Computed values

Formula  Space group  Functional  Result
AgRhBa4  C2/c, No. 15  DFT-r2SCAN  energy above hull 49 meV/atom; cohesive energy 2.93 eV/atom; states at Fermi level 0.30 per eV per atom; unenhanced Sommerfeld coefficient 4.26 mJ/(mol K²); density 5.08 g/cm³
SnCo3B  Pm-3m, No. 221  DFT-r2SCAN  energy above hull 136 meV/atom; cohesive energy 4.71 eV/atom; states at Fermi level 0.39 per eV per atom; unenhanced Sommerfeld coefficient 4.60 mJ/(mol K²); density 8.87 g/cm³; formation energy with spin-orbit coupling 0.023 eV/atom